Simulation summary

## SrSi7N10 (space group Pc)
r2SCAN results
n for E ∥ (θ = 34° from z, φ = 0° from x): 1.978
n (E ∥ b): 1.980
n for E ∥ (θ = 56° from z, φ = 180° from x): 1.996

## ordered Cd0.5Zn0.5Se0.5S0.5 (space group P3m1, No. 156)
r2SCAN results
no: 2.438
index of refraction for c-polarized light: 2.484

## BiLaO8V2 (space group I-4m2, No. 119)
r2SCAN results
no: 2.050
index of refraction for c-polarized light: 2.320

## As5Cs3O9 (space group P31m, No. 157)
r2SCAN results
no: 1.742
index of refraction for c-polarized light: 1.626

## ordered Cd0.2Zn0.8Te0.8S0.2 (space group Imm2, No. 44)
r2SCAN and r2SCAN+rVV10 results
refractive index for light polarized along the a axis: 2.727
n (E ∥ b): 2.703
index of refraction for c-polarized light: 2.728

## Ag2S2Se2SnSr (space group C2, No. 5)
r2SCAN and r2SCAN+rVV10 results
n for E ∥ (θ = 53° from z, φ = 0° from x): 2.439
n for E ∥ (θ = 37° from z, φ = 180° from x): 2.684
n (E ∥ b): 2.788

## Cu2MgSiTe4 (space group I-42m)
r2SCAN results
no: 2.980
index of refraction for c-polarized light: 3.156

## Ge(BF4)2 (space group C2)
r2SCAN results
n (E ∥ b): 1.450
n for E ∥ (θ = 30° from z, φ = 0° from x): 1.501
n for E ∥ (θ = 60° from z, φ = 180° from x): 1.520

## BeMgSe2 (space group I-42d, No. 122)
r2SCAN results
no: 2.225
index of refraction for c-polarized light: 2.218

## S4SnSr2 (space group Ama2, No. 40)
r2SCAN results
refractive index for light polarized along the a axis: 2.189
n (E ∥ b): 2.159
index of refraction for c-polarized light: 2.236

## ordered In0.25Ga0.75N (space group P3m1, No. 156)
r2SCAN results
no: 2.458
index of refraction for c-polarized light: 2.512

## ordered LiTa0.125Nb0.875O3 (space group R3, No. 146)
r2SCAN results
no: 2.224
index of refraction for c-polarized light: 2.177

## wurtzite GaAs (space group P63mc)
r2SCAN results
no: 3.309
index of refraction for c-polarized light: 3.369
measured: GaAs (F-43m): refractive index = 3.42 (at 1250 nm, 298 K); GaAs (zincblende, F-43m): refractive index = 3.3 (300 K)

## ordered Ba0.75Sr0.25Si2O2N2 (space group P1, No. 1)
r2SCAN results
n for E ∥ (θ = 6° from z, φ = 68° from x): 1.822
n for E ∥ (θ = 84° from z, φ = −94° from x): 1.859
n for E ∥ (θ = 88° from z, φ = 175° from x): 1.880

## ordered InSe0.75S0.25 (space group P6_3mc, No. 186)
r2SCAN results
no: 2.665
index of refraction for c-polarized light: 2.569

## SBT (space group Aea2, No. 41)
r2SCAN results
refractive index for light polarized along the a axis: 2.265
n (E ∥ b): 2.240
index of refraction for c-polarized light: 2.274
measured: SrBi2Ta2O9 (Cmc21): refractive index = 2.25 (film, at 1064 nm)